First-principles data

According to PBE+D3(BJ), 4H-stannic sulfide has a conventional cell volume of 135.5 Å³ and a number of atoms in the cell of 6.

At the optB88-vdW level, Cs4Pb2Cl4I3Br (Amm2) shows a conventional cell volume of 1168 Å³, a number of formula units Z of 2 and a volume per atom of 41.70 Å³.

According to DFT-PBE, plumbic oxide (I4/mmm) has a unit cell volume of 96.06 Å³, a number of formula units Z of 2 and a volume per atom of 16.01 Å³.

At the MACE-MPA-0 (machine-learned potential) level, TlIn3SbBi3 (Amm2) shows a unit cell volume (Z = 2) of 496.3 Å³.

At the DFT (r2SCAN) level, Sn3Ge5 (P-1) shows a cell volume of 436.0 Å³ and a number of formula units Z of 2.

According to DFT-PBE, Ba2(CN2)Cl2 (Cmce) has a unit cell volume of 599.8 Å³, a number of formula units Z of 4 and a volume per atom of 21.42 Å³.

At the DFT (r2SCAN) level, KSrBi2O6 (I-42m) shows a unit cell volume of 300.2 Å³ and a number of formula units Z of 2.

At the CHGNet 0.3.0 (machine-learned potential) level, lithium iodide (P63/mmc) shows a conventional cell volume (4 atoms) of 129.0 Å³.